monoclinic Tl$_2$CuUBr$_8$ (P2/m, monoclinic)
functional: r2SCAN+U
electron effective mass along b: 0.79 m₀
electron effective mass along [100]: 14 m₀

monoclinic Ba$_3$As$_4$O (P2$_1$/c, monoclinic)
functional: r2SCAN+rVV10
electron effective mass along b: 0.58 m₀
m$_e$* at 3° from a: 0.71 m₀
electron effective mass at 3° from the normal to the ab plane: 3.3 m₀

rhombohedral MgNiGa$_4$O$_8$ (R3m, rhombohedral)
functional: r2SCAN+U
effective mass of electrons in the (001) plane: 0.29 m₀
electron effective mass along c: 0.28 m₀

orthorhombic Sr$_2$Np$_2$N$_5$ (Ima2, orthorhombic)
functional: r2SCAN
electron effective mass along [100]: 5.7 m₀
electron effective mass along c: 6.3 m₀

alpha-calcium chromite
functional: r2SCAN+U
electron effective mass along [100]: 1.7 m₀
electron effective mass along c: 3.5 m₀
electron effective mass along b: 41 m₀

R-Nb2O5 (C2/m)
functional: r2SCAN
electron effective mass along b: 0.53 m₀
electron effective mass along c: 0.55 m₀
electron effective mass along [100]: 2.2 m₀
experimental value: Nb2O5 (α): electron mass 4 m_e (oxygen-deficient, n-type, Seebeck effect)

monoclinic Mg$_3$Sc$_2$UN$_6$ (C2/m, monoclinic)
functional: r2SCAN
electron effective mass along b: 3.7 m₀
effective electron mass at 2° to the c direction: 4.8 m₀
effective mass of conduction electrons along a direction inclined 2° to the reciprocal lattice vector a*: 6.3 m₀

monoclinic La$_2$AsN (P2/c, monoclinic)
functional: r2SCAN+rVV10
electron effective mass at 3° from the normal to the ab plane: 0.27 m₀
m$_e$* at 3° from a: 1.0 m₀
electron effective mass along b: 1.6 m₀

rhombohedral Er$_7$FeI$_{12}$ (R$\bar{3}$, rhombohedral)
functional: r2SCAN+rVV10
effective mass of electrons in the (001) plane: 5.8 m₀
electron effective mass along c: 2.5 m₀

C16H10AgClN4O6 (P-1)
functional: r2SCAN+rVV10
m$_e$* at 9° from [1$\bar{1}$0]: 7.8 m₀
m$_e$* at 12° from [11$\bar{1}$]: 19 m₀
m$_e$* at 7° from [111]: 46 m₀

Na2CuAlAs2 (Ibam)
functional: r2SCAN
electron effective mass along c: 0.13 m₀
electron effective mass along b: 0.13 m₀
electron effective mass along [100]: 0.18 m₀

Ca2CuZn2P3 (P63/mmc)
functional: r2SCAN
effective mass of electrons in the (001) plane: 0.66 m₀
electron effective mass along c: 0.39 m₀